Experimental results

formula, source, conventional cell volume [Å³]
"Hg3Se2Cl2 (cubic, I213, Z = 4)", experimental, 743.7